Computed values

formula; space group; theory; result
FeRbS2; C2/c; r2SCAN+rVV10; "vibrational entropy at 50 K 21.6 J/(mol K); vibrational entropy at 100 K 54.4 J/(mol K); vibrational entropy at 200 K 104.8 J/(mol K); vibrational entropy at 298 K 139.6 J/(mol K); vibrational entropy at 600 K 206.0 J/(mol K); vibrational entropy at 1000 K 256.4 J/(mol K)"
Ca2MoRuO6; C2/m; PBEsol+DMFT; electronic specific heat coefficient 23.53 mJ/(mol K²)
PdZnSc2; Fm-3m; PBEsol+DMFT; electronic specific heat coefficient 5.636 mJ/(mol K²)
AlPd5Mg4; P4/mmm; r2SCAN; "E_above_hull 2 meV per atom; crystal binding energy relative to isolated atoms 3.86 eV atom⁻¹; DOS at the Fermi level 0.31 per eV per atom; bare electronic specific heat coefficient γ 7.3 mJ/(mol K²); crystal density 7.07 g/cm³"
WTi2Si6; C222; r2SCAN; "E_above_hull 4 meV per atom; crystal binding energy relative to isolated atoms 5.50 eV atom⁻¹; DOS at the Fermi level 0.25 per eV per atom; bare electronic specific heat coefficient γ 5.31 mJ/(mol K²); crystal density 6.04 g/cm³; heat of formation with spin-orbit effects included -0.457 eV atom⁻¹"
Ir4YCaGe4; P4/mmm; r2SCAN; "E_above_hull 9 meV per atom; crystal binding energy relative to isolated atoms 5.80 eV atom⁻¹; DOS at the Fermi level 0.31 per eV per atom; bare electronic specific heat coefficient γ 7.4 mJ/(mol K²); crystal density 11.14 g/cm³; heat of formation with spin-orbit effects included -0.760 eV atom⁻¹"
Pt-alloyed NiIn (Pt site fraction 1/12 on the Ni sublattice); -; r2SCAN; "relative volume change upon formation from the pure elements -6.73 %; enthalpy of formation -0.257 eV/atom; signed distance to the convex hull of competing phases (negative if stable) 0.0041 eV/atom"
In5CoY; P4/mmm; PBEsol+DMFT; electronic specific heat coefficient 6.559 mJ/(mol K²)
CuZnS2; P-4m2; PBEsol+DMFT; electronic specific heat coefficient 6.472 mJ/(mol K²)
NiCaSi3; Cmmm; r2SCAN; "E_above_hull 12 meV per atom; crystal binding energy relative to isolated atoms 4.64 eV atom⁻¹; DOS at the Fermi level 0.28 per eV per atom; bare electronic specific heat coefficient γ 3.30 mJ/(mol K²); crystal density 3.65 g/cm³"
ordered Ta0.5Nb0.5S2; Pm; PBEsol+DMFT; electronic specific heat coefficient 5.412 mJ/(mol K²)
ScGa3S6; P-31c; r2SCAN, quasi-harmonic to first order, at constant pressure, with the electrons' part, if any; CP (r²SCAN, T = 300 K) 224 J/(mol K)